TlAlO₂ (I4̄2d) / a calculation of effective masses (r2SCAN on HSE06's structure, without spin-orbit coupling) / mean hole mass in r2SCAN: 1.81 mₑ / density-of-states mass of the electrons: 1.59 mₑ / electron mass in the lightest direction: 0.50 mₑ / electron mass in the heaviest direction: 1.04 mₑ / electrons' distance to the next band at their edge: 1.38 eV / density-of-states mass of the holes: 5.26 mₑ
KCuO (I4/mmm) / a calculation of effective masses (r2SCAN on HSE06's structure, without spin-orbit coupling) / mean hole mass in r2SCAN: 8.50 mₑ / density-of-states mass of the electrons: 0.84 mₑ / electron mass in the lightest direction: 0.46 mₑ / electron mass in the heaviest direction: 3.85 mₑ / electrons' distance to the next band at their edge: 0.89 eV / density-of-states mass of the holes: 8.43 mₑ